First-principles data

* PtRu (P4/mmm, #123): r2SCAN-L unit cell volume (Z = 1) 29.36 Å³
* AlInZnSeTe₃ (P1, #1): SevenNet-l3i5 (machine-learned potential) unit cell volume (7 atoms) 222.7 Å³
* orthorhombic vanadium pentoxide (Pmmn, #59): LDA (remark: doubtful: it relaxed to a cell whose proportions differ from the given one's by over 8%) unit cell volume (14 atoms) 162.5 Å³
* sodium hexafluorophosphate (R3̄, #148): r²SCAN unit cell volume (hexagonal axes, 24 atoms) 272.2 Å³
* α-Zr (P63/mmc): LDA unit cell volume (2 atoms) 43.40 Å³
* V3Ta5 (P4/mmm): r²SCAN unit cell volume (8 atoms) 130.8 Å³
* PbSn₃Co₂ (Fmm2, #42): PET-OMat-S (machine-learned potential) unit cell volume (Z = 4) 462.1 Å³
* LiNa2F4 (Fd-3m): SevenNet-l3i5 (machine-learned potential) unit cell volume 754.5 Å³, number of atoms in the cell 56